Computed values

crystal	symmetry	case	theory	M_tot per cell [Bohr magnetons]	maximum local spin moment [Bohr magnetons]
Ag₂GaBO₄	I4̄	Ni-on-Ag substitution (site 2 of 2), 25% Ni	TASK	1	1.048